Simulation summary

crystal & space group & method & bulk modulus [GPa] \\
\hline
CoCuF$_{4}$ & Cmmm & r²SCAN+U & 121 \\